DFT results

1. tetragonal Sc3RhCo2 (space group #123): PBEsol+DMFT linear specific heat coefficient γ 10.146 mJ/(mol K²)
2. Hf2MoN3 (space group Immm): PBEsol+DMFT linear specific heat coefficient γ 5.586 mJ/(mol K²)
3. orthorhombic Ca2NiZn2 (space group #71): PBEsol+DMFT linear specific heat coefficient γ 8.090 mJ/(mol K²)
4. pyrite-type palladium diselenide (PdSe2), under 8 GPa: PBEsol+DMFT linear specific heat coefficient γ 4.659 mJ/(mol K²)
5. monoclinic iron thiochromite (FeCr2S4) (space group #12), (010) surface, 6.2 Å thick film: PBEsol+DMFT linear specific heat coefficient γ 54.908 mJ/(mol K²)
6. trigonal LiSmPd2P2 (space group #164): PBEsol+DMFT linear specific heat coefficient γ 6.564 mJ/(mol K²)
7. Sb4CuNiC2S4 (space group Cm): PBEsol+DMFT linear specific heat coefficient γ 13.70 mJ/(mol K²)
8. monoclinic Y5Rh2O12 (space group #12), under 8 GPa: PBEsol+DMFT linear specific heat coefficient γ 70.78 mJ/(mol K²)
9. tetragonal Co4Ga (space group #87): PBEsol+DMFT linear specific heat coefficient γ 48.980 mJ/(mol K²)
10. hexagonal titanium diboride (TiB2): PBEsol+DMFT linear specific heat coefficient γ 1.074 mJ/(mol K²) [expt.: Sommerfeld coefficient = 1.08 mJ/(mol K²)]
11. tetragonal La3Fe2N3P2 (space group #139): PBEsol+DMFT linear specific heat coefficient γ 10.06 mJ/(mol K²)
12. trigonal Ti3IrCo2 (space group #164): PBEsol+DMFT linear specific heat coefficient γ 38.520 mJ/(mol K²)